formula; method; hole Fröhlich mass [m₀]; electron effective mass in the Fröhlich model [m₀]
CoSb2-type IrN2; r²SCAN; 0.48; 2.0